DFT results

formula & space group & method & EFG tensor eigenvalue V$_{zz}$ for Cs [×10²¹ V/m²] & η$_{Q}$(Cs) & magnitude of the Cs quadrupole coupling constant [MHz] & Cs NQR frequency ν$_{NQR}$ (highest line) [MHz] & EFG tensor eigenvalue V$_{zz}$ for Po [×10²¹ V/m²] & η$_{Q}$(Po) \\
\hline
CsAuPo & Pmma & r²SCAN+rVV10 & 6.54 & 0.78 & 0.542 & 0.109 & -80.4 & 0.77 \\